## trigonal MnNi2O3 (#164)
CHGNet 0.3.0 (machine-learned potential) results
conventional cell volume (Z = 1): 60.40 Å³

## monoclinic KV3O8 (#11)
r2SCAN results
conventional cell volume: 319.9 Å³
number of atoms in the cell: 24
volume per atom: 13.33 Å³

## orthorhombic AgTlTe (#62)
PBEsol results
conventional cell volume: 321.8 Å³
number of formula units Z: 4

## C3Si5 (Amm2)
PET-MAD-S 1.6 (machine-learned potential) results
conventional cell volume (16 atoms): 197.8 Å³